Computed values

Calculations on NiIn2GeO6 [R3, No. 146] (T = 600 K) with r2SCAN+U yield a lattice thermal conductivity of 5.0 W/(m K), an isotopically pure lattice thermal conductivity of 5.0 W/(m K), a lattice thermal conductivity in 100 nm grains of 3.5 W/(m K), a lattice thermal diffusivity of 1.4 mm²/s, an isochoric heat capacity of 3.51 MJ/(m³ K) and a heat capacity weighted anharmonic linewidth percent of frequency of 3.8. With r2SCAN+rVV10, we obtain for MgGaAlTe2Se2 [P1] (at 300 K) a lattice thermal conductivity (a) of 5.1 W/(m K), a lattice thermal conductivity (b) of 5.3 W/(m K) and a lattice thermal conductivity (c) of 7.0 W/(m K). With r2SCAN meta-GGA, we obtain for Zn2GeS4 [I-42m, No. 121] (T = 600 K) a lattice thermal conductivity of 5.6 W/(m K), an isotopically pure lattice thermal conductivity of 5.7 W/(m K), a lattice thermal conductivity in 100 nm grains of 3.2 W/(m K), a lattice thermal diffusivity of 3.0 mm²/s, an isochoric heat capacity of 1.89 MJ/(m³ K) and a heat capacity weighted anharmonic linewidth percent of frequency of 3.2. With r2SCAN+U, we obtain for BiCoRuO6 [P312, No. 149] (T = 600 K) (remark: metallic, and in good metals electrons carry most of the heat; the lattice part leaves out scattering by electrons, so may be too high) a lattice thermal conductivity (a) of 2.8 W/(m K), a lattice thermal conductivity (b) of 2.8 W/(m K) and a lattice thermal conductivity (c) of 2.1 W/(m K). With r2SCAN+rVV10, we obtain for MgInGaSe4 [I-4, No. 82] (T = 600 K) a lattice thermal conductivity (a) of 2.4 W/(m K), a lattice thermal conductivity (b) of 2.4 W/(m K) and a lattice thermal conductivity (c) of 2.7 W/(m K). Calculations on BaV(PO4)2 [C2/m, No. 12] (T = 300 K) with r2SCAN+U yield a lattice thermal conductivity of 2.5 W/(m K), an isotopically pure lattice thermal conductivity of 2.5 W/(m K), a lattice thermal conductivity in 100 nm grains of 2.2 W/(m K), a lattice thermal diffusivity of 1.2 mm²/s, an isochoric heat capacity of 2.03 MJ/(m³ K) and a heat capacity weighted anharmonic linewidth percent of frequency of 3.4. With r2SCAN meta-GGA, we obtain for Sr2InRh3O8 [R3m, No. 160] (T = 300 K) a lattice thermal conductivity of 2.6 W/(m K), an isotopically pure lattice thermal conductivity of 2.6 W/(m K), a lattice thermal conductivity in 100 nm grains of 2.3 W/(m K), a lattice thermal diffusivity of 1.1 mm²/s, an isochoric heat capacity of 2.28 MJ/(m³ K) and a heat capacity weighted anharmonic linewidth percent of frequency of 3.1. With r2SCAN+U, we obtain for MnSO4 (manganese sulfate) [Pmn2_1, No. 31] (T = 600 K) a lattice thermal conductivity (a) of 1.7 W/(m K), a lattice thermal conductivity (b) of 1.5 W/(m K) and a lattice thermal conductivity (c) of 1.7 W/(m K). With r2SCAN meta-GGA, we obtain for ferroelectric potassium dihydrogen phosphate (T = 300 K) a lattice thermal conductivity of 1.9 W/(m K), an isotopically pure lattice thermal conductivity of 1.9 W/(m K) and an isochoric heat capacity of 1.88 MJ/(m³ K). Experiment gives KH2PO4 (I-42d) a thermal conductivity of 1.3 W/(m K). Calculations on TiMnPtAl [F-43m, No. 216] (T = 300 K) with r2SCAN meta-GGA yield a lattice thermal conductivity of 18 W/(m K), an isotopically pure lattice thermal conductivity of 18 W/(m K), a lattice thermal conductivity in 100 nm grains of 9.5 W/(m K), a lattice thermal diffusivity of 6.6 mm²/s, an isochoric heat capacity of 2.71 MJ/(m³ K) and a heat capacity weighted anharmonic linewidth percent of frequency of 0.43. Calculations on Sr2Cr3O8 [P-1, No. 2] (T = 600 K) with r2SCAN+U yield a lattice thermal conductivity (a) of 4.3 W/(m K), a lattice thermal conductivity (b) of 3.7 W/(m K) and a lattice thermal conductivity (c) of 3.5 W/(m K). With r2SCAN meta-GGA, we obtain for Sc2Zr3Fe2 [C2/m, No. 12] (T = 600 K) (remark: metallic, and in good metals electrons carry most of the heat; the lattice part leaves out scattering by electrons, so may be too high) a lattice thermal conductivity (a) of 2.4 W/(m K), a lattice thermal conductivity (b) of 3.4 W/(m K) and a lattice thermal conductivity (c) of 2.7 W/(m K).